Computed values

crystal	symmetry	theory	conventional cell volume (hexagonal axes) [Å³]	number of atoms in the cell
BiFeF₆	R3̄	r2SCAN+U	364.6	24